formula & symmetry & functional & shortest distance from Te to its first shell of neighbours [Å] & longest distance from Te to its first shell of neighbours [Å] \\
\hline
Ag$_2$SiTe$_3$ & Cm, no. 8 & DFT (r2SCAN) & 2.472 & 2.970 \\